Calculated properties

We ran r2SCAN+U on calcium iron platinum oxide (Ca2FePtO6) in P2_1/c and found that its calcium electric field gradient (Vzz) is -2.28 ×10²¹ V/m², its η of the EFG at Ca is 0.21, its size of the Ca NMR quadrupolar coupling CQ is 2.25 MHz, its highest NQR transition frequency for Ca is 0.479 MHz, its iron electric field gradient (Vzz) is -1.11 ×10²¹ V/m² and its η of the EFG at Fe is 0.75.

When yttrium hafnium nitride (YHf2N3) in P-3m1 is calculated with r2SCAN, the yttrium electric field gradient (Vzz) is -4.23 ×10²¹ V/m², the η of the EFG at Y is 0.00, the hafnium electric field gradient (Vzz) is 2.38 ×10²¹ V/m², the η of the EFG at Hf is 0.00, the size of the Hf NMR quadrupolar coupling CQ is 194 MHz and the highest NQR transition frequency for Hf is 41.6 MHz.

We ran r2SCAN on K3O3N in I4cm and found that its nitrogen electric field gradient (Vzz) is -11.0 ×10²¹ V/m², its η of the EFG at N is 0.21, its size of the N NMR quadrupolar coupling CQ is 5.45 MHz and its highest NQR transition frequency for N is 4.37 MHz.

When titanium vanadium arsenide (TiVAs) in Pnma is calculated with r2SCAN, the titanium electric field gradient (Vzz) is -1.60 ×10²¹ V/m², the η of the EFG at Ti is 0.86, the size of the Ti NMR quadrupolar coupling CQ is 9.56 MHz, the highest NQR transition frequency for Ti is 1.89 MHz, the vanadium electric field gradient (Vzz) is -3.30 ×10²¹ V/m² and the η of the EFG at V is 0.36.

When vanadium rhenium silicide (V2ReSi) in Ama2 is calculated with r2SCAN, the rhenium electric field gradient (Vzz) is 13.8 ×10²¹ V/m², the η of the EFG at Re is 0.24, the size of the Re NMR quadrupolar coupling CQ is 647 MHz, the highest NQR transition frequency for Re is 192 MHz, the silicon electric field gradient (Vzz) is 0.65 ×10²¹ V/m² and the η of the EFG at Si is 0.80.

We ran r2SCAN+U on cesium potassium plutonium chloride (Cs2KPuCl6) in P2_1/c and found that its cesium electric field gradient (Vzz) is -2.33 ×10²¹ V/m², its η of the EFG at Cs is 0.68, its size of the Cs NMR quadrupolar coupling CQ is 0.193 MHz, its highest NQR transition frequency for Cs is 0.039 MHz, its potassium electric field gradient (Vzz) is -0.25 ×10²¹ V/m² and its η of the EFG at K is 0.88.

We ran r2SCAN on intermetallic TaRhCu2 in I-4m2 and found that its tantalum electric field gradient (Vzz) is 1.65 ×10²¹ V/m², its η of the EFG at Ta is 0.00, its size of the Ta NMR quadrupolar coupling CQ is 126 MHz, its highest NQR transition frequency for Ta is 27.0 MHz, its rhodium electric field gradient (Vzz) is -4.55 ×10²¹ V/m² and its η of the EFG at Rh is 0.00.

When Ca2SiO4 in C2 is calculated with r2SCAN, the silicon electric field gradient (Vzz) is -1.81 ×10²¹ V/m² and the η of the EFG at Si is 0.06.

We ran r2SCAN on intermetallic ScPd4Au4 in I4/mmm and found that its scandium electric field gradient (Vzz) is 0.08 ×10²¹ V/m², its η of the EFG at Sc is 0.00, its size of the Sc NMR quadrupolar coupling CQ is 0.425 MHz, its highest NQR transition frequency for Sc is 0.091 MHz, its palladium electric field gradient (Vzz) is 5.05 ×10²¹ V/m² and its η of the EFG at Pd is 0.22.

We ran r2SCAN on yttrium scandium gold carbide (Y2Sc4Au3C3) in C2/c and found that its yttrium electric field gradient (Vzz) is 1.83 ×10²¹ V/m² and its η of the EFG at Y is 0.09.

We ran r2SCAN on Ti5Ge3C in P6_3/mcm and found that its germanium electric field gradient (Vzz) is -10.3 ×10²¹ V/m², its η of the EFG at Ge is 0.90, its size of the Ge NMR quadrupolar coupling CQ is 49.0 MHz, its highest NQR transition frequency for Ge is 7.60 MHz, its carbon electric field gradient (Vzz) is -0.28 ×10²¹ V/m² and its η of the EFG at C is 0.00.

We ran r2SCAN on La3Pd6Ag2 in Im-3m and found that its lanthanum electric field gradient (Vzz) is 6.44 ×10²¹ V/m², its η of the EFG at La is 0.00, its size of the La NMR quadrupolar coupling CQ is 32.1 MHz, its highest NQR transition frequency for La is 6.88 MHz, its palladium electric field gradient (Vzz) is 12.6 ×10²¹ V/m² and its η of the EFG at Pd is 0.98.

We ran r2SCAN on yttrium ruthenium oxide (Y3RuO7) in Amm2 and found that its ruthenium electric field gradient (Vzz) is 6.23 ×10²¹ V/m², its η of the EFG at Ru is 0.34, its size of the Ru NMR quadrupolar coupling CQ is 69.3 MHz and its highest NQR transition frequency for Ru is 20.3 MHz.

When nickel germanide (Ni2Ge) in Pmmn is calculated with r2SCAN, the germanium electric field gradient (Vzz) is 12.5 ×10²¹ V/m², the η of the EFG at Ge is 0.27, the size of the Ge NMR quadrupolar coupling CQ is 59.2 MHz and the highest NQR transition frequency for Ge is 9.81 MHz.

We ran r2SCAN on epsilon-Bi2O3 in Pccn and found that its bismuth electric field gradient (Vzz) is -57.2 ×10²¹ V/m², its η of the EFG at Bi is 0.48, its size of the Bi NMR quadrupolar coupling CQ is 584 MHz and its highest NQR transition frequency for Bi is 95.5 MHz.

We ran r2SCAN+rVV10 on BaMg2As2 in Fddd and found that its barium electric field gradient (Vzz) is 8.57 ×10²¹ V/m², its η of the EFG at Ba is 0.85, its size of the Ba NMR quadrupolar coupling CQ is 48.9 MHz, its highest NQR transition frequency for Ba is 27.2 MHz, its magnesium electric field gradient (Vzz) is -0.56 ×10²¹ V/m² and its η of the EFG at Mg is 0.65.

When francium sodium molybdenum iodide (Fr2NaMoI6) in Fm-3m is calculated with r2SCAN+U+rVV10, the francium electric field gradient (Vzz) is 0.013 ×10²¹ V/m², the η of the EFG at Fr is 0.00, the sodium electric field gradient (Vzz) is 0.00 ×10²¹ V/m², the molybdenum electric field gradient (Vzz) is -0.01 ×10²¹ V/m², the η of the EFG at Mo is 0.00 and the size of the Mo NMR quadrupolar coupling CQ is 0.0056 MHz.

When intermetallic Co2WGa in P4/mmm is calculated with r2SCAN, the cobalt electric field gradient (Vzz) is 0.74 ×10²¹ V/m², the η of the EFG at Co is 0.00, the size of the Co NMR quadrupolar coupling CQ is 7.53 MHz, the highest NQR transition frequency for Co is 1.61 MHz, the tungsten electric field gradient (Vzz) is 12.0 ×10²¹ V/m² and the η of the EFG at W is 0.00.

When Ta2Au in Fmmm is calculated with r2SCAN, the tantalum electric field gradient (Vzz) is -5.57 ×10²¹ V/m², the size of the Ta NMR quadrupolar coupling CQ is 427 MHz and the highest NQR transition frequency for Ta is 91.0 MHz.

We ran r2SCAN on RbSeO2F in P2_1/m and found that its oxygen electric field gradient (Vzz) is 12.3 ×10²¹ V/m², its η of the EFG at O is 0.49, its size of the O NMR quadrupolar coupling CQ is 7.60 MHz, its highest NQR transition frequency for O is 2.19 MHz, its fluorine electric field gradient (Vzz) is 16.0 ×10²¹ V/m² and its η of the EFG at F is 0.01.

We ran r2SCAN+rVV10 on RbNaI2 in R-3m and found that its rubidium electric field gradient (Vzz) is -2.04 ×10²¹ V/m², its η of the EFG at Rb is 0.00, its size of the Rb NMR quadrupolar coupling CQ is 6.58 MHz, its highest NQR transition frequency for Rb is 3.29 MHz, its sodium electric field gradient (Vzz) is 0.153 ×10²¹ V/m² and its η of the EFG at Na is 0.00.

We ran r2SCAN on scandium cobalt tin silicide (Sc2Co5SnSi2) in P4/mbm and found that its silicon electric field gradient (Vzz) is 0.73 ×10²¹ V/m² and its η of the EFG at Si is 0.59.

When CaFeSn(PO4)3 in R3c is calculated with r2SCAN+U, the tin electric field gradient (Vzz) is 0.31 ×10²¹ V/m², the η of the EFG at Sn is 0.00, the phosphorus electric field gradient (Vzz) is -1.61 ×10²¹ V/m² and the η of the EFG at P is 0.86.

We ran r2SCAN on Ni2CaAsN in Cmcm and found that its nitrogen electric field gradient (Vzz) is -1.31 ×10²¹ V/m², its η of the EFG at N is 0.80, its size of the N NMR quadrupolar coupling CQ is 0.650 MHz and its highest NQR transition frequency for N is 0.618 MHz.